DFT results

| compound | space group | method | result |
|---|---|---|---|
| Ba3Y | #225 | DFT-HSE06 | unit cell volume 860.0 Å³; number of atoms in the cell 16 |
| W2S5O | I4/mmm | DFT-r2SCAN | unit cell volume (16 atoms) 367.1 Å³; volume per atom 22.95 Å³ |
| Sr6RhPt | #38 | r2SCAN+rVV10 | unit cell volume (16 atoms) 592.2 Å³ |
| Cs2PdTe2 | #12 | HSEsol | unit cell volume (Z = 2) 368.5 Å³ |